First-principles data

According to PBEsol, at 300 K with vibrations, on the crystal relaxed again in that, Cd2SiO4 [Fddd] has a conventional cell volume of 706.2 Å³ and a number of atoms in the cell of 56.

At the DFT (PBE) level, InZn₈Y₂Na [#25] shows a conventional cell volume of 233.2 Å³ and a number of formula units Z of 1.

According to r²SCANh, ZnGeAsP [#9] has a conventional cell volume (Z = 4) of 337.1 Å³.

At the DFT (PBEsol) level, LiLuNiSi [F-43m] shows a conventional cell volume (16 atoms) of 222.2 Å³.

According to DFT-LDA, Pb₃Ba [#166] has a conventional cell volume (hexagonal axes, 36 atoms) of 1127 Å³.

At the r²SCAN+D3(BJ)-ATM level, Sc₂MgSiN₄ [#121] shows a conventional cell volume of 199.6 Å³ and a number of atoms in the cell of 16.

At the PET-MAD-S 1.6 (machine-learned potential) level, Pb2AlNbO6 [P4/mmm] shows a conventional cell volume of 122.1 Å³ and a number of atoms in the cell of 10.

According to vdW-DF-C09, B2 AlIr [#221] has a conventional cell volume (Z = 1) of 27.10 Å³.